sphalerite ZnTe; the study of doping limits (r2SCAN, against HSE06's band edges); n-type pinning energy below the CBM: 0.37 eV; p-type dopability limit above the valence band edge: -0.57 eV
La2IrSn (P21/m); r2SCAN; closest La–Ir contact distance: 2.89 Å; closest Ir–Sn contact distance: 2.93 Å
La3CeNd2N6 (C2/m); r2SCAN; La 5d orbital occupancy per atom: 1.5; occupied La 5d band centre relative to EF: -2.52 eV; La 4f orbital occupancy per atom: 0.2; occupied La 4f band centre relative to EF: -2.19 eV; Ce 5d orbital occupancy per atom: 1.7; occupied Ce 5d band centre relative to EF: -2.72 eV
ordered Ta0.5Nb0.5Mo (P4/mmm, tetragonal); r2SCAN; average DOS within approximately ±0.4 eV of the Fermi level: 0.700 states/eV per atom